Calculated properties

## Ba3Pd4Al4 (Cmcm, No. 63)
r²SCAN results
shortest Pd–Al distance: 2.50 Å
shortest Ba–Pd distance: 3.35 Å